First-principles data

Crystal; Space group; Theory; Result
Cs2RbAg2F7; I4/mmm; DFT (r2SCAN); conventional cell volume (Z = 2) 451.0 Å³
HfTiAuN; Cmcm; DFT (PBEsol); conventional cell volume (16 atoms) 224.7 Å³